1. amorphous Al60B40 oxide: r2SCAN+rVV10 (remark: a learned potential made the glass) electronic dielectric constant 2.53, static dielectric constant 6.34
2. Cr2S2ICl [Pmm2, no. 25]: r2SCAN + spin-orbit coupling magnetic anisotropy constant 0.23 MJ/m³, magnetic anisotropy field 1.1 T, magnetic hardness parameter 1.05, bound on the energy product 52 kJ/m³, spin magnetisation 0.51 T
3. AgCuZnSiSe4 [I-4, no. 82]: r²SCAN onset of strong absorption (10 per μm) 2.110 eV, reflectance at 589 nm 26.73 %, refractive index at 589 nm 3.062, extinction coefficient at 589 nm 0.465, refractive index at 193 nm 2.289, extinction coefficient at 193 nm 1.749
4. SbSe [Imm2]: HSE06 + spin-orbit coupling undoped Seebeck coefficient (c, 300 K) 89 μV/K, undoped Seebeck coefficient (c, 600 K) 47 μV/K, undoped Seebeck coefficient (c, 900 K) 20 μV/K
5. stannite CuZn2InS4: r²SCAN field gradient Vzz (Cu) -0.192 ×10²¹ V/m², field gradient's asymmetry (Cu) 0.00, quadrupole coupling size (Cu) 1.02 MHz, highest NQR line (Cu) 0.510 MHz, field gradient Vzz (Zn) 0.52 ×10²¹ V/m², field gradient's asymmetry (Zn) 0.00
6. CaGa2O4 [Pna21, no. 33], Ni substituting for Ga, Wyckoff position 4a (0.15, 0.24, 0.35): r2SCAN with HSE06 band edges (remark: further charges may be stable) emission width at 300 K (hole capture at charge -1) 0.67 eV
7. Ti2RhCu [I4/mmm, no. 139]: r²SCAN calculated band gap 0.00 eV
8. CaSc3Al8 [R3m, no. 160]: r²SCAN states at the Fermi level 0.66 per eV per atom
9. Ni3Mn(PO4)4 [Pm, no. 6]: r2SCAN+U bulk over shear modulus 1.22, longitudinal sound speed 6.23 km/s, transverse sound speed 3.90 km/s, mean sound speed 4.30 km/s, Debye temperature 583 K, minimum lattice thermal conductivity 1.6 W/(m K)
10. NaLa2OsO6 [P21/c, no. 14]: r2SCAN shifted to the HSE06 gap refractive index at 589 nm (along c) 2.18, refractive index at 589 nm (at 38° from a) 2.23, refractive index at 589 nm (at 19° from b) 2.29
11. Rb2NbBr2I4 [C2/m, no. 12], Te substituting for I (3-fold site), 1-in-16 replacement: PBEsol density of states within about 0.4 eV of the Fermi level 0.640 states/eV per atom
12. Cd2ScBiO6 [R3, no. 146]: PBEsol formation energy -1.66 eV/atom
13. YMgAg4Al2 [R-3m, no. 166]: r²SCAN electrons per atom (filled shells, Y 4d) 2.2, band centre from the Fermi level (filled shells, Y 4d) -2.11 eV, electrons per atom (filled shells, Ag 4d) 9.8, band centre from the Fermi level (filled shells, Ag 4d) -5.53 eV, electrons per atom (filled shells, Al 3p) 2.9, band centre from the Fermi level (filled shells, Al 3p) -2.82 eV
14. PtBeGe [F-43m, no. 216], (110) face: r²SCAN surface energy 0.95 J/m2
15. BeTe [F-43m], -1.5% uniaxial strain along [110]: GFN1-xTB (tight binding) lowest optical phonon at the zone centre (negative if imaginary) 632.9 cm⁻¹
16. CaZn15Si8O32 [P1, no. 1]: r2SCANh volume 12.5 Å³/atom